NbMo2CrN4 (P2/m) by MACE-MPA-0 (machine-learned potential) => volume of the unit cell 78.86 Å³, number of formula units Z 1
Sb₂S₃ (P2₁/m, no. 11) by MACE-MPA-0 (machine-learned potential) => volume of the unit cell (Z = 2) 292.0 Å³, volume per atom 29.20 Å³
AgScGe (P6̄2m, no. 189) by r2SCAN meta-GGA => volume of the unit cell 165.6 Å³, number of atoms in the cell 9, volume per atom 18.40 Å³
NaCl-type SnAs by PBE+D3(BJ) => volume of the unit cell 187.2 Å³, number of formula units Z 4
Mg₂SnRb₂Te₄ (C2/m, no. 12) by PET-OMat-S (machine-learned potential) => volume of the unit cell 673.6 Å³, number of formula units Z 2, volume per atom 37.42 Å³
Cu₅FeBaSb₂ (P4/mmm, no. 123) by r2SCAN+rVV10 => volume of the unit cell (9 atoms) 172.2 Å³
Cd₂SrAs₂ (P3̄m1, no. 164) by PET-OMat-S (machine-learned potential) => volume of the unit cell (Z = 1) 132.4 Å³, volume per atom 26.49 Å³
Nd₈O₉Se₃ (C2/m, no. 12) by r2SCAN meta-GGA => volume of the unit cell (80 atoms) 1513 Å³
Pb₃Tl₅Cl₁₂ (P6̄2m, no. 189) by r2SCAN+rVV10 => volume of the unit cell 595.8 Å³, number of atoms in the cell 20
Pb4FeRuTa2O12 (I4/mmm) by DFT (PBEsol) => volume of the unit cell (Z = 2) 509.1 Å³
Na3V6O13 (C2/m) by PBE+U => volume of the unit cell 520.5 Å³, number of formula units Z 2
BiYSe₃ (Pnma, no. 62) by DFT-LDA => volume of the unit cell 496.2 Å³, number of formula units Z 4
Sn3NbN (Pm-3m) by DFT (PBEsol) => volume of the unit cell (Z = 1) 94.72 Å³
Al₅P₂AsBi₂ (I4̄m2, no. 119) by HISS => volume of the unit cell 495.4 Å³, number of atoms in the cell 20
HfTi2Zr6Ag3 (Cmmm) by r2SCAN meta-GGA => volume of the unit cell 492.4 Å³, number of formula units Z 2
La₂MgSiO₆ (I4/m, no. 87) by DFT (PBEsol) => volume of the unit cell (20 atoms) 218.5 Å³, volume per atom 10.93 Å³
Bi₂SnGa₂ (I4/mmm, no. 139) by r2SCAN+rVV10 => volume of the unit cell 257.5 Å³, number of atoms in the cell 10, volume per atom 25.75 Å³
HfFr₂I₆ (Fm3̄m, no. 225) by r2SCAN+rVV10 => volume of the unit cell (36 atoms) 1582 Å³
Cu₂CoGeAs₃ (P1̄, no. 2) by r2SCAN+rVV10 => volume of the unit cell 1100 Å³, number of formula units Z 10
Sn₄CuPdNi₂ (P3̄m1, no. 164) by SevenNet-l3i5 (machine-learned potential) => volume of the unit cell 149.0 Å³, number of formula units Z 1, volume per atom 18.62 Å³
BiIn₂Ca (P4/mmm, no. 123) by DFT (PBEsol) => volume of the unit cell (4 atoms) 108.0 Å³, volume per atom 27.01 Å³
Ga₄Ni₃Ge₄ (P4̄3m, no. 215) by r2SCAN meta-GGA => volume of the unit cell 172.4 Å³, number of formula units Z 1
Au₃InO₂ (Pmma, no. 51) by DFT (PBEsol) => volume of the unit cell 223.6 Å³, number of formula units Z 2, volume per atom 18.63 Å³
GaIn₄N₅ (I4̄, no. 82) by HSE12 => volume of the unit cell 288.9 Å³, number of atoms in the cell 20, volume per atom 14.44 Å³
MgLaGa2 (P4/mmm) by SCAN => volume of the unit cell 92.28 Å³, number of formula units Z 1, volume per atom 23.07 Å³
AuCu₂Pd₃Ni₂ (P4mm, no. 99) by r2SCAN meta-GGA => volume of the unit cell (16 atoms) 215.0 Å³
Pd₈Ba₈O₂₃ (P1̄, no. 2) by r2SCAN meta-GGA => volume of the unit cell (78 atoms) 1200 Å³
Mg2SnSiP4 (Pm) by r2SCANh => volume of the unit cell (8 atoms) 182.4 Å³
Eu₂Sr₂Te₃ (R3̄m, no. 166) by r2SCAN+rVV10 => volume of the unit cell (hexagonal axes) 805.8 Å³, number of formula units Z 3, volume per atom 38.37 Å³
TmNaTe₂ (R3̄m, no. 166) by r2SCAN meta-GGA => volume of the unit cell (hexagonal axes) 370.6 Å³, number of atoms in the cell 12
ScCa₂Se₃ (Immm, no. 71) by r2SCAN+SOC => volume of the unit cell 285.5 Å³, number of atoms in the cell 12
SnZnO₂ (P4mm, no. 99) by MACE-MPA-0+D3(BJ) (machine-learned potential) => volume of the unit cell (Z = 1) 66.01 Å³